DFT results

NaOsO3 (Pnma) was studied in DFT (PBE), where its mean atomic volume equals 11.1 Å³/atom.
Within r²SCAN with HSE06 band edges, V on Al's site in zinc-blende AlAs (F-43m) (in the growth that favours it most) is found to have a formation energy with the Fermi level at midgap of 1.25 eV.
EuCaH$_{2}$Br$_{2}$ (P4mm) was studied in r²SCAN shifted to the HSE06 gap, where its energy at which direct absorption first reaches 1 per micrometre equals 2.87 eV, its calculated excess of the optical onset over the energy gap equals 0.10 eV, its energy at which direct absorption first reaches 10 per micrometre equals 3.25 eV, its direct-transition absorption coefficient α(589 nm) equals 0.00 per μm and its maximum theoretical PV efficiency for a 0.5-micrometer-thick absorber (direct absorption only) equals 5.8 %.
C$_{12}$H$_{10}$O$_{16}$Tb$_{2}$ (P-1) was studied in r²SCAN+rVV10 shifted to the HSE06 gap, where its index of refraction at 589 nm along a principal axis tilted 37° from a equals 1.63, its n at 589 nm along the indicatrix axis 21° from the crystallographic c axis equals 1.79 and its refractive index at 589 nm in a direction 43° from the b axis equals 1.85.
An O atom occupying an As lattice site in Al$_{2}$Ca$_{3}$As$_{4}$ (C2/c) (site 8f at 0.15 0.09 0.94, in the growth that favours it most) was studied in r²SCAN with HSE06 band edges (remark: further charges may be stable), where its formation energy with the Fermi level at midgap equals 1.63 eV.
Within r2SCAN meta-GGA, Ag$_{3}$Cu$_{8}$Y (R3m) is found to have a DOS at the Fermi level of 0.37 per eV per atom.
amorphous SiO2/largely crystalline HfO2 with an oxide layer of 75% Mg and 25% Y was studied in r²SCAN with HSE06's opening (remark: a learned potential made the glass), where its calculated electronic band gap of the slab model equals 4.920 eV.
Within r2SCAN meta-GGA, orthorhombic strontium bismuth tantalate (Cmc2$_{1}$) is found to have a magnitude of the Bi quadrupole coupling constant of 489 MHz, a maximum bismuth nuclear quadrupole resonance (NQR) frequency of 80.2 MHz, a V$_{zz}$(Ta) of -9.95 ×10²¹ V/m², a η$_{Q}$(Ta) of 0.70, a magnitude of the Ta quadrupole coupling constant of 763 MHz and a maximum tantalum nuclear quadrupole resonance (NQR) frequency of 155 MHz.
Within HSE06 hybrid DFT, NiB$_{4}$O$_{7}$ (Cmcm) is found to have a calculated minimum vertical gap between the valence and conduction bands of 4.97 eV.
Within r²SCAN+rVV10, fcc Cu(111) deposited on rhombohedral GeSb$_{2}$Te$_{4}$(0001) is found to have a closest atomic contact across the interface of 2.69 Å.
Within r2SCAN meta-GGA, Ag2BeSiSe4 (I-4) is found to have a strongest IR peak position of 467 1/cm, a maximum IR mode intensity of 887 km/mol, an infrared intensity sum of 2546 km/mol and a highest LO frequency of the IR-active modes of 489 1/cm.
tetragonal NbP(101) deposited on tetragonal AlInAs$_{2}$(100) [zincblende (110)] was studied in r²SCAN+rVV10, where its closest atomic contact across the interface equals 2.28 Å and its interface dipole equals 0.186 eV.
IrO2 (P42/mnm) (+3.38% shear strain between [100] and [001]) was studied in PET-OMAD-S (machine-learned potential), where its E$_{strain}$ equals 4.313 meV/atom and its stress in shear equals 3.871 GPa.
RuLaSr$_{2}$O$_{6}$ (R-3) was studied in MACE-MPA-0 (machine-learned potential) (remark: not the ground state), where its enthalpy of formation equals -2.52 eV atom⁻¹.
MnGa (C2/m) was studied in r2SCAN meta-GGA, where its G-modulus equals 52.1 GPa, its E-modulus equals 132 GPa, its Poisson ratio equals 0.26, its ρ equals 7.24 g cm⁻³, its bulk modulus of elasticity equals 92.2 GPa and its universal anisotropy index A^U equals 1.6.
ZnV$_{2}$C (R3m) was studied in r2SCAN meta-GGA, where its ε$_{1}$ at 633 nm equals 3.3 and its imaginary part of the dielectric function at 633 nm equals 20.